{"formula": "ordered Li₂Se₀.₅S₀.₅", "sg": "P4/mmm", "xc": "DFT-PBE", "energy of mixing ΔE_mix (reference states: Li₂S and Li₂Se, both in space group Fm-3m) [meV/atom]": 6.745}